DFT results

At the r2SCAN meta-GGA level, PdAuSn4 (space group P4/mmm, No. 123) shows a lowest optical phonon at the zone centre (negative if imaginary) of 43.10 cm⁻¹.
According to SevenNet-l3i5 (machine-learned potential), Sc2SbBi (space group P6_3/mmc, No. 194) (+1% biaxial strain in the (0001) plane) has a lowest optical phonon at the zone centre (negative if imaginary) of 47.21 cm⁻¹.
According to rVV10, hexagonal boron nitride (+3% shear strain between [0001] and [1-100]) has a lowest optical phonon at the zone centre (negative if imaginary) of 45.79 cm⁻¹.
According to r2SCAN meta-GGA, ordered Hg0.5Cd0.5Se0.75Te0.25 (space group P-4m2, No. 115) has a lowest optical phonon at the zone centre (negative if imaginary) of 13.05 cm⁻¹.
According to PET-OMAD-S (machine-learned potential), ordered Sn0.25Ge0.125Si0.625 (space group Cmm2, No. 35) has a lowest optical phonon at the zone centre (negative if imaginary) of 54.40 cm⁻¹.
At the r2SCAN+D3(BJ)-ATM level, Cs2HfCl4Br2 (space group I4/mmm, No. 139) shows a lowest optical phonon at the zone centre (negative if imaginary) of 38.49 cm⁻¹, a mean electronic relative permittivity of 2.956, a long-wavelength refractive index (mean over directions) of 1.719 and a birefringence (extraordinary less ordinary index) of 0.034.
At the DFT (PBEsol) level, MgPd2Ga (space group P4/mmm, No. 123) shows a lowest optical phonon at the zone centre (negative if imaginary) of 100.4 cm⁻¹.
According to PET-OMat-S (machine-learned potential), NbNi (space group P4/nmm, No. 129) has a lowest optical phonon at the zone centre (negative if imaginary) of 147.7 cm⁻¹.
According to GFN1-xTB (tight binding), Co3Si (space group P63/mmc) has a lowest optical phonon at the zone centre (negative if imaginary) of 104.4 cm⁻¹.
According to PET-OMat-S (machine-learned potential), Be3MgSeTe3 (space group R3m) has a lowest optical phonon at the zone centre (negative if imaginary) of 37.10 cm⁻¹.
At the DFT (PBEsol) level, CoCuPd8 (space group Cmmm) shows a lowest optical phonon at the zone centre (negative if imaginary) of 88.50 cm⁻¹.
At the r2SCAN meta-GGA level, MgMoO4 (magnesium molybdate) (space group P2_1/c, No. 14) shows a lowest optical phonon at the zone centre (negative if imaginary) of 12.27 cm⁻¹.